First-principles data

compound; space group; system; theory; remark; result
Cu8 Y1 Zn3; No. 156; -; r²SCAN; -; "unscreened intraband plasma energy 4.31 eV; lowest unscreened intraband plasma energy over electric-field directions 3.53 eV; lowest-energy plasmon 11.53 eV; plasmonic FOM (−Re ε/Im ε) at 633 nm 0.91; percentage of solar radiation absorbed by an opaque slab 27 %; fraction of daylight transmitted by a 10-nm-thick film 29 %"
As1 Fe1 Ni14; No. 123; -; r²SCAN; -; "zz component of the Fe electric-field-gradient tensor in its principal axis system -1.42 ×10²¹ V/m²; quadrupole asymmetry parameter for iron 0.00; zz component of the As electric-field-gradient tensor in its principal axis system -0.51 ×10²¹ V/m²; quadrupole asymmetry parameter for arsenic 0.00; As quadrupolar coupling constant CQ (absolute value) 3.81 MHz; position of the highest-frequency peak in the arsenic NQR spectrum 1.91 MHz"
Cs2CaCuBr5; Cmc21; -; HSE; -; "calculated min. direct gap 3.82 eV; calculated E_gap with SO coupling 3.79 eV"
LuOI; P4/nmm; -; HSE; -; "calculated min. direct gap 4.57 eV; calculated E_gap with SO coupling 3.99 eV; calculated direct gap Eg,dir with spin-orbit coupling included 4.17 eV"
Au1 F4 Li1; No. 15; Cl_F, at (0.13, 0.34, 0.18), Wyckoff 8f; r2SCAN with HSE06 band edges; -; "ε(+/0) − Ev 1.09 eV; Ec − ε(+/0) 3.25 eV"
HgCd2Te2Se; Cmc21; Te vacancy; r2SCAN+rVV10 with HSE06 band edges; further charges may be stable; "ε(2+/0) − Ev 0.44 eV; Ec − ε(2+/0) 0.57 eV"
Be2 F5 K1; No. 5; -; r2SCAN with spin–orbit coupling; -; "spin-orbit-induced spin splitting in the valence band 20 meV; CB spin splitting 0.00 meV"
Ca2GdSbO6; Pc; -; r²SCAN; -; "NN Sb–O separation 1.98 angstrom; NN Ca–O separation 2.25 angstrom; NN Gd–O separation 2.28 angstrom"
wolframite-type MnWO4; -; ion: H, by: interstitial, directions: 3; a search for hops corrected in HSE06 (with a learned potential, which alone relaxed some or all structures); here with no correction for the supercell's size; energy barrier for interstitial hydrogen migration in three dimensions with the HSE06 hybrid functional 0.879 eV
MoMnNi2P4; Pmm2; -; r²SCAN; -; "average Bader volume per Mo atom 13.6 Å^3; average Bader volume per Mn atom 9.9 Å^3; average Bader volume per Ni atom 9.8 Å^3; average Bader volume per P atom 15.2 Å^3"
Fe2 O4 Sr1; No. 14; -; r2SCAN+U; -; "energy above hull (E_hull) 2 meV/atom; ρ 4.33 g/cm3"
Au1 Fe1 Ga2 Rh4; No. 123; -3% biaxial strain parallel to (001); r²SCAN; -; "electronic density of states near the Fermi level (within about 0.2 eV) 0.567 states/eV per atom; near-EF spin polarization -7.05 %; largest local magnetic moment (spin contribution) 3.329 Bohr magnetons; orbital moment of the most magnetic element 0.058 Bohr magnetons"
C1 K2 O7 P1 Sc1; No. 11; -; r²SCAN; -; "average Bader volume per K atom 19.5 Å^3; average Bader volume per Sc atom 8.8 Å^3; average Bader volume per C atom 3.4 Å^3; average Bader volume per P atom 2.9 Å^3; average Bader volume per O atom 16.9 Å^3"
Cu1 In3 Mg12; No. 123; -; r²SCAN; -; "spectral width of the hyperbolic regime 0.00 eV; average interband dielectric loss factor ε″ over the 800–2500 nm band 61"
B1 Ca1 Ga2 Rh2; No. 123; -; r²SCAN; -; "Bader partial charge averaged over Ca sites 1.41 e; Bader partial charge averaged over Rh sites -0.64 e; Bader partial charge averaged over Ga sites -0.01 e; Bader partial charge averaged over B sites -0.11 e"
Ni1 O2; No. 186; +0.75% biaxial strain parallel to (0001); vdW-DF-cx; doubtful: it relaxed to a cell whose proportions differ from the given one's by over 8%; "strain energy 1.493 meV/atom; average in-plane normal stress (+ tensile, − compressive) 3.302 GPa"